Cs4H2ClBr [P2/m], at a pressure of 6 GPa
functional: LAK
cell volume per atom: 29.6 Å^3/atom

NaCl [R3m], (11-20) plane strained biaxially by +1.5%
functional: r2SCAN meta-GGA
calculated band gap: 5.54 eV
experimental value: unstrained NaCl (phase not stated): band gap 9.0 eV (84 K)